crystal, space group, functional, result
two-layer pseudowollastonite (CaSiO3), C2/c, DFT (r2SCAN), conventional cell volume (60 atoms) 792.0 Å³
ZnGa₂SiAs₄, I4̄, DFT (r2SCAN), conventional cell volume 353.4 Å³; number of atoms in the cell 16
Pt₂CoNiCu₄Al₈, Fmm2, revPBE, unit cell volume (64 atoms) 863.7 Å³
ScNb₂B₄, Immm, r²SCAN+rVV10+SOC, cell volume V 149.7 Å³; number of atoms in the cell 14
LuHfO₃F, P2₁, hybrid DFT (HSE06), unit cell volume (12 atoms) 143.3 Å³
CaAl2Si2-type BaMg₂As₂, P3̄m1, r²SCAN+D4, volume of the unit cell 133.5 Å³; number of formula units Z 1; volume per atom 26.71 Å³
lead zinc tungstate, R3, r²SCANh, volume of the unit cell (hexagonal axes) 388.8 Å³; number of atoms in the cell 30; volume per atom 12.96 Å³
ScNbN₂, P3m1, DFT (PBEsol), unit-cell volume 171.5 Å³; number of formula units Z 4
Sr₃Zn₄Sb₄, Immm, DFT (PBEsol), volume of the unit cell 559.9 Å³; number of formula units Z 2; volume per atom 25.45 Å³
Mg₃SSe₂, P3m1, DFT (PBEsol), conventional cell volume 149.4 Å³; number of atoms in the cell 6
InPS₄, I4̄, DFT (r2SCAN), cell volume (12 atoms) 298.2 Å³
gallium phosphide, R3̄m, PET-OMat-S (machine-learned potential), conventional cell volume (hexagonal axes) 252.9 Å³; number of formula units Z 6; volume per atom 21.07 Å³
BaSrTa2O6, P4/mmm, MACE-MPA-0 (machine-learned potential), unit cell volume (10 atoms) 137.5 Å³; volume per atom 13.75 Å³
tetradymite-type Sb₂SeTe₂, R3̄m, PBE+D3(BJ), "unit cell volume (hexagonal axes, 15 atoms) 445.2 Å³; volume per atom 29.68 Å³"
AgIrCu, P4/nmm, DFT (PBEsol), unit cell volume (Z = 2) 83.91 Å³
TiTaCo₆, Pmm2, PET-OMat-S (machine-learned potential), cell volume (8 atoms) 95.10 Å³